First-principles data

LaPO4 [P21/c] by BEEF-vdW -> conventional cell volume 318.5 Å³, number of formula units Z 4, volume per atom 13.27 Å³
Ca2Pt4Si3As [P-4m2] by DFT (r2SCAN) -> unit-cell volume 179.4 Å³, number of atoms in the cell 10
tetragonal LiPd<sub>6</sub>Al [P4/mmm] by DFT (r2SCAN) -> unit cell volume 115.4 Å³, number of atoms in the cell 8, volume per atom 14.42 Å³
orthorhombic YPtZn<sub>4</sub> [Cmcm] by DFT (r2SCAN) -> conventional cell volume (Z = 4) 419.0 Å³
orthorhombic La<sub>2</sub>In [Pnma] by SevenNet-0 (machine-learned potential) -> unit cell volume (Z = 4) 393.7 Å³
tetragonal SrRuP [P4/nmm] by DFT-PBEsol -> cell volume 140.6 Å³, number of formula units Z 2, volume per atom 23.43 Å³
hexagonal HfTiAs [P-62m] by DFT-PBEsol -> unit cell volume 152.0 Å³, number of formula units Z 3, volume per atom 16.89 Å³
orthorhombic SbAsO<sub>4</sub> [Pnma] by hybrid DFT (HSE06) -> volume of the unit cell 397.4 Å³, number of formula units Z 4, volume per atom 16.56 Å³
tetragonal InGaAlN<sub>3</sub> [I4mm] by r2SCAN-L -> volume of the unit cell 131.8 Å³, number of atoms in the cell 12, volume per atom 10.98 Å³
Ba3Ti2O6 [I4/mmm] by DFT (r2SCAN) -> cell volume (Z = 2) 345.3 Å³
monoclinic LaTi<sub>2</sub>SbO<sub>6</sub> [Cm] by vdW-DF-C09 -> unit-cell volume 243.3 Å³, number of formula units Z 2, volume per atom 12.16 Å³
orthorhombic Mg<sub>2</sub>Cd<sub>2</sub>SeTe<sub>3</sub> [Amm2] by DFT (LDA) -> unit cell volume 501.6 Å³, number of formula units Z 2, volume per atom 31.35 Å³
hexagonal YGa<sub>3</sub>N<sub>4</sub> [P6<sub>3</sub>mc] by DFT (r2SCAN) -> volume of the conventional unit cell (16 atoms) 206.7 Å³, volume per atom 12.92 Å³
NbMo6 [R-3] by MACE-MPA-0 (machine-learned potential) -> volume of the conventional unit cell (hexagonal axes, 21 atoms) 336.4 Å³
monoclinic Nb<sub>2</sub>O<sub>5</sub> [C2/m] by PET-OMat-S (machine-learned potential) -> cell volume V (14 atoms) 265.0 Å³
scheelite-type ScVO<sub>4</sub> by LDA+U -> volume of the conventional unit cell (Z = 4) 240.6 Å³
monoclinic LaYFe<sub>2</sub>CSi<sub>2</sub> [Cm] by hybrid DFT (HSE06) -> unit cell volume (Z = 2) 226.7 Å³, volume per atom 16.19 Å³
RbPrTe4 [P4/nbm] by DFT-PBE -> unit cell volume 457.3 Å³, number of atoms in the cell 12, volume per atom 38.11 Å³
orthorhombic V<sub>3</sub>GaN [Cmcm] by optPBE-vdW -> unit cell volume 241.5 Å³, number of atoms in the cell 20, volume per atom 12.08 Å³
triclinic Cu<sub>8</sub>HfSi<sub>3</sub>S<sub>12</sub> [P1] by B3LYP -> unit-cell volume (24 atoms) 466.6 Å³
B2 TiCo by DFT (r2SCAN) -> unit-cell volume 26.73 Å³, number of formula units Z 1, volume per atom 13.36 Å³
orthorhombic RbAg<sub>4</sub>Br<sub>7</sub> [Immm] by r2SCAN+rVV10 -> unit-cell volume (24 atoms) 655.7 Å³, volume per atom 27.32 Å³
tetragonal Th<sub>3</sub>O<sub>4</sub>NH [I-4m2] by DFT (r2SCAN) -> unit-cell volume (18 atoms) 264.8 Å³, volume per atom 14.71 Å³
monoclinic Nb<sub>5</sub>Ta [C2/m] by r2SCAN+SOC -> unit cell volume (Z = 2) 216.2 Å³, volume per atom 18.02 Å³
monoclinic Ca<sub>2</sub>Pt<sub>2</sub>In<sub>3</sub>Ge [Cm] by DFT (r2SCAN) -> conventional cell volume 346.1 Å³, number of formula units Z 2
trigonal Co<sub>3</sub>Ti<sub>2</sub>Si [P-3m1] by DFT (LDA) (remark: doubtful) -> unit cell volume 69.16 Å³, number of atoms in the cell 6
monoclinic GaSn<sub>3</sub>As<sub>5</sub> [Cm] by r2SCAN+rVV10 -> unit cell volume (144 atoms) 3352 Å³, volume per atom 23.28 Å³
orthorhombic TiSnO<sub>4</sub> [Cmmm] by DFT (LDA) -> unit cell volume (Z = 2) 131.3 Å³, volume per atom 10.94 Å³
orthorhombic TeAsCl [Cmc2<sub>1</sub>] by r2SCAN+D3(BJ) -> volume of the conventional unit cell 321.4 Å³, number of atoms in the cell 12
Na4Li2O [P-3m1] by DFT (r2SCAN) -> conventional cell volume 159.2 Å³, number of formula units Z 1
hexagonal Li<sub>8</sub>CrO<sub>6</sub> [P6<sub>3</sub>cm] by r2SCANh -> unit cell volume (Z = 2) 275.4 Å³, volume per atom 9.180 Å³
Ag2CdGeS2Te2 [Fmm2] by BEEF-vdW -> unit cell volume 929.0 Å³, number of atoms in the cell 32, volume per atom 29.03 Å³